At the r²SCAN, quasi-harmonic to first order, at constant pressure, with the electrons' part, if any level, AuPd2Ti2 [No. 63] shows a r2SCAN-calculated heat capacity Cp at 300 K of 124.5 J/(mol K).
According to PBEsol+DMFT, the CoNi4 (100) surface [No. 12] (film thickness 3.5 Å) has an electronic specific heat coefficient C_el/T of 223.25 mJ/(mol K²).